Li₃LuF₆ (C2/m) | r2SCAN+rVV10 | volume of the conventional unit cell: 215.8 Å³ | number of atoms in the cell: 20 | volume per atom: 10.79 Å³
InAlTe₃ (Cc) | r²SCAN | unit-cell volume: 701.2 Å³ | number of formula units Z: 4 | volume per atom: 35.06 Å³
GeSi₂C₂Sn (P3m1) | PBEsol | volume of the unit cell (6 atoms): 92.14 Å³ | volume per atom: 15.36 Å³
SnSiAs₂ (I-42d) | MS1 | cell volume V: 384.5 Å³ | number of formula units Z: 4
NbSe2I2 (C2/m) | r2SCAN+rVV10 | cell volume V: 605.4 Å³ | number of formula units Z: 4
RbTbZnTe₃ (Cmcm) | r²SCAN | unit cell volume: 843.6 Å³ | number of atoms in the cell: 24
ThTe₂I₂ (C2/m) | r2SCAN+D3(BJ) | unit-cell volume: 808.6 Å³ | number of atoms in the cell: 20
Ga₉Al₇O₂₄ (R3) | r²SCAN | cell volume V (hexagonal axes): 1096 Å³ | number of formula units Z: 3
CuAl (Pmma) | r²SCAN | volume of the conventional unit cell: 51.93 Å³ | number of atoms in the cell: 4
Cs₂MgGeCl₆ (Fm-3m) | r²SCAN | volume of the unit cell: 1114 Å³ | number of formula units Z: 4
LaMoN₃ (P4mm) | r²SCAN | unit-cell volume: 68.50 Å³ | number of atoms in the cell: 5
barite-type barium selenate | PBE | unit cell volume (24 atoms): 399.4 Å³
C5FeO5 (C2/c) | LDA+U | conventional cell volume (44 atoms): 569.6 Å³
WMoC₂ (Imm2) | r²SCAN | unit cell volume: 166.0 Å³ | number of formula units Z: 4
Ga₃GeCN₃ (Pmn2₁) | r²SCAN | cell volume: 184.6 Å³ | number of atoms in the cell: 16 | volume per atom: 11.54 Å³
Si2S3Se (P1) | r2SCAN+D3(BJ) | cell volume: 152.0 Å³ | number of formula units Z: 1
CsTa(PO₄)₂ (C2/m) | r2SCAN+rVV10 | conventional cell volume (Z = 2): 392.2 Å³
InAlSb₂ (Cm) | PET-OMat-S (machine-learned potential) | conventional cell volume: 209.0 Å³ | number of atoms in the cell: 8
Ta₂NbPd (P4/mmm) | PET-OMat-S (machine-learned potential) | volume of the unit cell: 69.55 Å³ | number of atoms in the cell: 4 | volume per atom: 17.39 Å³
SbTl₃ (Pm-3m) | PBEsol | volume of the conventional unit cell: 114.5 Å³ | number of formula units Z: 1
rutile tantalum dioxide (P4₂/mnm) | r²SCAN | unit cell volume (Z = 2): 70.26 Å³ | volume per atom: 11.71 Å³
berlinite aluminum phosphate | HSE06 | volume of the conventional unit cell: 242.1 Å³ | number of formula units Z: 3
CoNi3Pt4 (P1) | PBEsol | unit cell volume (Z = 1): 103.2 Å³ | volume per atom: 12.90 Å³
Cd₂Hg₂SeS₃ (C2) | MACE-MPA-0+D3(BJ) (machine-learned potential) | unit cell volume (16 atoms): 424.6 Å³ | volume per atom: 26.54 Å³